With r2SCAN+rVV10, we obtain for Tl$_3$Ba$_2$PaS$_6$ (space group C2/m, No. 12) an elastic constant (C46) of 9.0 GPa.

With WC, we obtain for RhNiP (space group F$\bar{4}$3m, No. 216) a density of states within about 0.2 eV of the Fermi level of 0.534 states/eV per atom and a mean Fermi velocity of 4.480 10⁵ m/s.

Calculations on Sr2NiMoO6 (space group I4/m) with HSE06, on the structure from r2SCAN+U yield an electronic permittivity of 4.73.

With r2SCAN+rVV10, we obtain for C$_{10}$H$_{12}$Cl$_2$O$_4$ (space group P2$_1$/c, No. 14) an electrons per atom (filled shells, Cl 3p) of 5.2 and a band centre from the valence band top (filled shells, Cl 3p) of -1.93 eV.

Calculations on Cs$_3$VF$_8$ (space group P6$_3$mc, No. 186) with r2SCAN yield a distance to the next conduction band of 0.00 eV, a hole mass of 6.6 m_e, a hole density of states mass of 8.3 m_e, an effective density of valence states at 300 K of 6e+20 per cm³ and a distance to the next valence band of 0.00 eV.

With r2SCAN, we obtain for a (230)-oriented Sc$_2$BiTe surface (space group Pbcm, No. 57) a work function of 3.78 eV.

With r2SCAN, we obtain for AcLuO$_2$Se (space group C2/m, No. 12) a static dielectric constant of 14.4.

With r2SCAN+U, we obtain for BaMnVF7 (space group C2/c) an energy above hull of 50 meV/atom and a density of 4.68 g/cm³.

With r2SCAN+rVV10, we obtain for C2H3CuN4S (space group P21/c) an energy above hull of 314 meV/atom, a cohesive energy of 4.34 eV/atom and a density of 2.56 g/cm³.

Calculations on La$_2$Sc$_2$Sn$_2$O (space group I4/mmm, No. 139) with r2SCAN yield a mean Bader basin volume (La) of 26.4 Å³, a mean Bader basin volume (Sc) of 12.0 Å³, a mean Bader basin volume (Sn) of 40.2 Å³ and a mean Bader basin volume (O) of 13.9 Å³.

Calculations on CoNi$_5$ (space group P$\bar{6}$m2, No. 187) with r2SCAN+SOC yield an orbital moments (spins along c, Co) of 0.067 μB and an orbital moments (spins along a, Co) of 0.066 μB.

Calculations on La$_5$GeBi$_4$ (space group I4/m, No. 87) with r2SCAN+rVV10 yield a reflectance (450 nm) of 36 %, a reflectance (550 nm) of 32 %, a reflectance (633 nm) of 34 % and a reflectance (650 nm) of 34 %.